Computed values

trigonal Rb3V(PO4)2 (space group No. 164) by r²SCAN+U => net moment 0.00 μB per formula unit
tetragonal V5MnSi2 (space group No. 115) by r2SCAN => net moment 0.00 μB per formula unit
hexagonal KMnCl3 (space group No. 182) by r²SCAN+U => net moment 0.00 μB per formula unit
PtPdNi2 (space group R-3m) by PBEsol (remark: another spin order may be lower) => net moment 1.58 μB per formula unit
orthorhombic CaGaP (space group No. 62) by r²SCAN+rVV10 => net moment 0.00 μB per formula unit
rhombohedral Mg2GeCoO4 (space group No. 160) by AM05 (remark: another spin order may be lower) => net moment 3.00 μB per formula unit
orthorhombic ScMnGe (space group No. 62) by AM05 => net moment 0.00 μB per formula unit
trigonal Li3NdSb2 (space group No. 164) by r2SCAN (remark: 4f moments left out) => net moment 0.00 μB per formula unit